Simulation summary

orthorhombic chromium selenide bromide (CrSeBr) (space group Pmmn, no. 59) | r2SCAN+rVV10 shifted to the HSE06 gap | calculated absorption edge offset above Eg 0.01 eV | direct absorption onset at α = 10 μm⁻¹ 1.24 eV | maximum theoretical PV efficiency for a 0.5-micrometer-thick absorber (direct absorption only) 31.6 %
monoclinic intermetallic Zr2Rh2Ga3 (space group C2/m, no. 12) | r2SCAN | E_f -0.80 eV atom⁻¹
monoclinic tin tungsten molybdenum sulfide SnWMoS6 (space group Cm, no. 8), isolated sheet, 1L | HSE06+D3 | energy of cleavage 0.30 J m⁻²
cubic ordered In1.5Ga0.5O3 (space group Ia-3, no. 206), conduction electrons | r2SCAN+SOC | (PF/τ)_max (300 K) 1.9 ×10¹⁰ W/(m K² s) | (PF/τ)_max (600 K) 5.2 ×10¹⁰ W/(m K² s) | (PF/τ)_max (900 K) 9.4 ×10¹⁰ W/(m K² s)
monoclinic intermetallic FeIr4 (space group C2/m, no. 12), -1% equibiaxial strain in (001) | PBEsol | net spin moment 0.00 μ_B/atom
triclinic C16H13NO7Zn (space group P-1, no. 2) | r2SCAN+rVV10 | hole effective mass at 6° from the a axis 1.1 m_0 | valence-band hole effective mass at an angle of 2° to c 7.5 m_0
tetragonal CClN (space group P4/nmm, no. 129) | HSE06+D3 | calculated bandgap energy 7.58 eV
hexagonal Ac3MoO6Cl3 (space group P6_3/m, no. 176) | r2SCAN | E_hull 0.0 meV per atom | cohesive energy 6.03 eV atom⁻¹ | calculated density 7.19 g/cm³ | energy of formation including the spin-orbit interaction -3.173 eV atom⁻¹
beta-cristobalite silica (space group I-42d, no. 122), strained +2.25% in shear between [100] and [001] | PBEsol | calculated bandgap energy 5.81 eV [observed: unstrained SiO2 (amorphous, fused silica): band gap = 9.0 eV (298 K)]
cubic intermetallic Y2FeGa6 (space group Fm-3m, no. 225) | r2SCAN | bulk modulus K 87 GPa
tetragonal strontium cadmium fluoride Sr4CdF10 (space group I4/m, no. 87) | r2SCAN | average Sr Bader charge 1.72 e | average Cd Bader charge 1.54 e | average F Bader charge -0.84 e
TiNbSi2As2 (space group P4mm) | BEEF-vdW | density of states N(E) averaged over approximately EF ± 0.2 eV 0.318 states/eV per atom
tetragonal cesium cobalt bromide Cs3CoBr5 (space group I4/mcm, no. 140) | r2SCAN+U+rVV10 | per-axis rms displacement of Cs atoms from equilibrium at 298 K 0.172 Å | per-axis rms displacement of Co atoms from equilibrium at 298 K 0.152 Å | per-axis rms displacement of Br atoms from equilibrium at 298 K 0.182 Å
tetragonal barium zirconate (BaZrO3) (space group I4/mcm, no. 140), (100) surface, outermost layer O, subsurface BaZrO | r2SCAN | mean of the two principal surface stresses (tension positive) 0.1 N/m
rhombohedral magnesium nickel chromium sulfide Mg2NiCr3S8 (space group R-3m, no. 166) | r2SCAN | net spin moment 0.57 μ_B/atom
rhombohedral strontium tantalum nitride SrTaN2 (space group R-3m, no. 166) | r2SCAN | net spin moment 0.00 μ_B/atom